First-principles data

Calculations on orthorhombic GeLaMg$_2$N (Cmcm, no. 63) with r2SCAN yield an unscreened free-carrier plasma energy ħω_p of 1.59 eV, an unscreened plasma energy (minimum over polarisation directions) of 0.41 eV, a lowest plasmon excitation energy of 13.49 eV, a solar-weighted absorptance of an optically thick sample of 60 %, a T$_{vis}$ of a 10 nm film of 29 % and a spectral extent of optical hyperbolicity of 0.24 eV.

With HSE06, we obtain for cubic Al$_3$GdO$_8$Pb$_2$ (Pn$\bar{3}$m, no. 224) a calculated E$_g$ of 4.1 eV.

Calculations on the (10$\bar{1}$1) facet of O3-lithium titanium disulfide with r2SCAN yield an electron work function of 3.9 eV.

With r2SCAN, we obtain for orthorhombic Ag$_4$CaSc (Cmmm, no. 65) a Drude plasma energy ħΩ_p of 4.47 eV, a Fermi velocity v$_F$ (rms) of 5.38 ×10⁵ m/s, a product of electrical resistivity ρ and carrier mean free path λ of 14.4 ×10⁻¹⁶ Ω m², a minimum unscreened plasma frequency of 4.26 eV, a ħω_p (max) of 4.81 eV and an electrical resistivity times electron mean free path (ρ·λ) for transport along the best axis of 13.0 ×10⁻¹⁶ Ω m².